DFT results

| compound | space group | system | theory | remark | result |
|---|---|---|---|---|---|
| CaRh<sub>2</sub>PdGa<sub>4</sub> | R-3m, #166 | - | r2SCAN | - | reflectivity for light of wavelength 450 nm 46 %; reflectivity for light of wavelength 550 nm 54 %; reflectivity for light of wavelength 633 nm 62 %; reflectivity for light of wavelength 650 nm 63 % |
| Nd<sub>4</sub>C<sub>2</sub>O(0001) slab | R-3m, #166 | - | r²SCAN+D4 | - | γ<sub>surf</sub> 0.60 J m⁻² |
| P4/nmm WO3(001) on P42/nmc HfO2(001) | - | - | r²SCAN+rVV10 | - | ideal work of separation 0.637 J m⁻²; shortest nearest-neighbor distance across the interface 2.45 Å; interface dipole barrier -1.21 eV |
| amorphous In87Zn13 oxide | - | - | r²SCAN+rVV10 | a learned potential made the glass | mass per unit volume 6.79 g/cm³ |
| Cs<sub>3</sub>RbCr<sub>2</sub>Br<sub>9</sub> | P-3m1, #164 | - | HSE06 | - | size of the largest magnetic moment inside any chromium atomic sphere 3.27 μ_B |
| crystalline Pt<sub>3</sub>Nb on a-Al<sub>2</sub>O<sub>3</sub> | - | - | r2SCAN | a learned potential made the glass | Φ<sub>m</sub> of the separated electrode 4.750 eV; work per unit area to separate the interface without relaxation 2.136 J m⁻² |
| HgGeS | Pmn2<sub>1</sub>, #31 | - | r2SCAN | - | average electron effective mass 0.21 m₀ |
| half-Heusler MgAuSn | F-43m | - | PBEsol with spin–orbit coupling | - | room-temperature resistivity 8.4 μΩ cm |
| YSc2Rh | Pnma | - | r2SCAN | - | μ<sub>0M</sub> 0.071 T; spin polarization P at the Fermi energy -11 % |
| LaAgSn<sub>2</sub>Se<sub>4</sub> | P2/m, #10 | - | r²SCAN+rVV10 | - | Ag 4d orbital occupancy per atom 9.9; occupied Ag 4d band centre relative to the VBM -3.80 eV; La 5d orbital occupancy per atom 1.8; La 4f orbital occupancy per atom 0.2; occupied La 4f band centre relative to the VBM -2.16 eV; Sn 5s orbital occupancy per atom 1.9 |
| SrMg<sub>2</sub>S<sub>3</sub> | P-3m1, #164 | magnesium vacancy, at the allowed chemical potentials that minimize its formation energy | r²SCAN with HSE06 band edges | further charges may be stable | E<sub>form</sub> at the VBM (q = +4) 0.20 eV; E<sub>form</sub> at the VBM (q = +3) 0.40 eV; E<sub>form</sub> at the VBM (q = +2) 0.58 eV; E<sub>form</sub> at the VBM (q = +1) 1.80 eV; E<sub>form</sub> at the VBM (q = 0) 2.41 eV; E<sub>form</sub> at the VBM (q = -1) 3.10 eV |
| BaNi2Ir | R3m | - | r2SCAN | - | ρλ along the worst axis 227 ×10⁻¹⁶ Ω m²; transport spin polarization P<sub>t</sub> 82 % |